## InB$_3$AsSb$_3$ [Amm2]
r2SCAN results
volume of the conventional unit cell: 333.6 Å³
number of formula units Z: 2

## Hf3ZrO8 [I-42m]
WC results
volume of the conventional unit cell: 263.1 Å³
number of atoms in the cell: 24
volume per atom: 10.96 Å³

## CrFe5Al4 [P4/mmm]
LDA results
volume of the conventional unit cell: 109.2 Å³
number of formula units Z: 1

## Fe$_5$Ge [P-3m1]
r2SCAN results
remark: doubtful
volume of the conventional unit cell (Z = 1): 71.70 Å³